Formula  Space group  Theory  Remark  Result
cesium potassium gallium iodide (Cs3KGaI5)  #1  r2SCAN  doubtful  me* 0.81 m_0
magnesium indium titanium oxide (MgIn2TiO6)  #146  r2SCAN  -  linear pressure coefficient of Eg 22.6 meV/GPa; computed band gap volume deformation potential -3.63 eV; computed change in the smallest direct energy gap per unit volumetric strain -3.61 eV; inverse volume compressibility 161 GPa
strontium tantalum hydride (SrTaH7)  #11  r2SCAN+rVV10  -  computed VBM–CBM gap 1.81 eV
Li(N2H4)(BH4)  Cc  r2SCAN+rVV10  -  C44 6.8 GPa; C55 8.7 GPa; C66 5.2 GPa; C15 2.4 GPa; C25 0.2 GPa; C35 0.9 GPa